Simulation summary

formula; space group; method; remark; M_tot per f.u. [μ_B]
HfTa7Ge8As7Se; P4mm; r²SCAN; -; 0.00
Co2VO3F3; Pmn21; r²SCAN; another spin order may be lower; 6.00
Au3Ho; P63/mmc, No. 194; GGA-PBE; 4f moments left out; 0.00
FeP2S6V; C2, No. 5; GGA-PBE; another spin order may be lower; 1.0
CaCl4CuNa; P4122, No. 91; r²SCAN; -; 0.00
CoCu; Pm-3m, No. 221; mBEEF; "doubtful: the cell isn't fully relaxed; another spin order may be lower"; 1.79
MgMnNi2C; P4/mmm; r²SCAN; -; 0.00
GeMnSnTe4; Cm, No. 8; rVV10; another spin order may be lower; 3.77
Co2NbPt; P4/mmm, No. 123; LDA; -; 0.56
NaCaCd2GeBi; P21/m; r²SCAN; -; 0.00
Zr2In; Cmmm; r²SCAN; -; 0.74
Mg(ClO4)2; I-4m2; r²SCAN; -; 0.00
HgSe5Zn4; R3m, No. 160; r2SCAN+rVV10; -; 0.00
LaMnSi; P4/nmm; revPBE; -; 1.82
AlB2Ir4RhSc2; P2/m, No. 10; r²SCAN; -; 0.00
Mg3Cu4Be5; P1; r²SCAN; -; 0.00